Calculated properties

## rhombohedral SrPdF6 in R-3m
r²SCAN results
hull distance: 7 meV per atom
E_coh: 3.97 eV/atom
mass density: 4.89 g/cm³